Calculations on YGa6 (P4/nbm, #125) with DFT (r2SCAN) yield a total spin moment of 0.00 μB per formula unit. Calculations on CsErCdTe3 (Cmcm) with r²SCAN+rVV10 (remark: 4f moments left out) yield a total spin moment of 0.00 μB per formula unit. Calculations on BaB2O3F2 (P321) with DFT (r2SCAN) yield a total spin moment of 0.00 μB per formula unit. With DFT (r2SCAN), we obtain for Sr2Mg16In (R3m) a total spin moment of 0.00 μB per formula unit. With DFT (PBEsol), we obtain for Sr2FeCuO6 (Fm-3m, #225) (remark: other calculations of this phase find no net moment) a total spin moment of 3.49 μB per formula unit. With DFT (PBEsol), we obtain for Sc3Co2PdAg3Zn3 (Imm2, #44) (remark: another spin order may be lower) a total spin moment of 0.65 μB per formula unit. Calculations on Pb2ZrRuO6 (P4/mmm, #123) with DFT (PBEsol) (remark: doubtful: a missing or small moment may come from starting with too little spin, or none; another spin order may be lower) yield a total spin moment of 1.41 μB per formula unit. Calculations on Mn2Ni4SiGe (P4/mmm, #123) with MS0 (remark: another spin order may be lower) yield a total spin moment of 9.74 μB per formula unit. With DFT (r2SCAN), we obtain for Ti2NbTl (Cmcm, #63) a total spin moment of 0.00 μB per formula unit. Calculations on MoMnGe (P-62m) with DFT (r2SCAN) (remark: another spin order may be lower) yield a total spin moment of 3.19 μB per formula unit. Calculations on TiSnO3 (I4, #79) with DFT (r2SCAN) yield a total spin moment of 0.00 μB per formula unit. Calculations on Sr8Co3N8 (C2/m, #12) with DFT (r2SCAN) yield a total spin moment of 0.00 μB per formula unit. Calculations on Dy2HfO5 (P-1) with DFT (r2SCAN) (remark: 4f moments left out) yield a total spin moment of 0.00 μB per formula unit. Calculations on Bi3MnS6 (P21/m, #11) with DFT (r2SCAN) yield a total spin moment of 0.00 μB per formula unit. Calculations on ScTa3O6 (P6322, #182) with DFT (r2SCAN) yield a total spin moment of 0.00 μB per formula unit. Calculations on NaClF2 (I-4m2, #119) with DFT (PBE) yield a total spin moment of 0.00 μB per formula unit.